We ran r²SCAN on BiSc6S3 (P21/m, No. 11) and found that its energy above hull is 91 meV/atom, its cohesive energy is 4.91 eV/atom, its states at Fermi level is 0.54 per eV per atom, its unenhanced Sommerfeld coefficient is 12.7 mJ/(mol K²), its density is 4.59 g/cm³ and its formation energy with spin-orbit coupling is -1.373 eV/atom.
When Hf12TiN7 (R-3, No. 148) is calculated with r²SCAN, the energy above hull is 114 meV/atom, the cohesive energy is 7.04 eV/atom, the states at Fermi level is 0.56 per eV per atom, the unenhanced Sommerfeld coefficient is 26.2 mJ/(mol K²), the density is 12.83 g/cm³ and the formation energy with spin-orbit coupling is -1.318 eV/atom.
When Ba6Au3IBr2 (C2/m, No. 12) is calculated with r2SCAN+rVV10, the energy above hull is 15 meV/atom, the cohesive energy is 3.72 eV/atom, the states at Fermi level is 0.23 per eV per atom, the unenhanced Sommerfeld coefficient is 6.5 mJ/(mol K²), the density is 6.07 g/cm³ and the formation energy with spin-orbit coupling is -1.295 eV/atom.
When amorphous Sn–In–Ga–O (21.4 at.% Sn, 9.3 at.% In, 5 at.% Ga and 64.3 at.% O) is calculated with r2SCAN+rVV10 (remark: a learned potential made the glass), the vibrational entropy at 300 K is 2.42 k_B per atom and the zero-point energy is 67.3 meV/atom.
We ran r²SCAN on Ca2AgGa (Fm-3m, No. 225) and found that its energy above hull is 46 meV/atom, its cohesive energy is 2.84 eV/atom, its states at Fermi level is 0.60 per eV per atom, its unenhanced Sommerfeld coefficient is 5.64 mJ/(mol K²) and its density is 4.34 g/cm³.
When La5AsSe4 (I4/mmm) is calculated with r2SCAN+rVV10, the energy above hull is 6 meV/atom, the cohesive energy is 5.71 eV/atom, the states at Fermi level is 0.53 per eV per atom, the unenhanced Sommerfeld coefficient is 12.6 mJ/(mol K²) and the density is 6.36 g/cm³.
We ran PBEsol+DMFT on Pd2S (P63/mmc) and found that its electronic heat capacity coefficient γ is 4.761 mJ/(mol K²).
In the lab, Mg2Cu (Fddd) shows a standard entropy of 22.05 cal/(mol K) (298 K). When Mg2Cu (Fddd) is calculated with r²SCAN, the vibrational entropy (50 K) is 6.3 J/(mol K), the vibrational entropy (100 K) is 26.7 J/(mol K), the vibrational entropy (200 K) is 64.8 J/(mol K), the vibrational entropy (298 K) is 91.8 J/(mol K), the vibrational entropy (600 K) is 141.9 J/(mol K) and the vibrational entropy (1000 K) is 179.7 J/(mol K).